DFT results

At the vdW-DF3-opt2 level, BaSr2ZnSi2O8 (P-3m1) shows a unit-cell volume of 185.4 Å³ and a number of formula units Z of 1.